SnSi3O8 in Immm
functional: PET-OMAD-S (machine-learned potential)
remark: doubtful: the cell and its end members may not have kept one structure
ΔH$_{mix}$ relative to SnO$_{2}$ (P42/mnm) and SiO$_{2}$ (P42/mnm): 115.7 meV atom⁻¹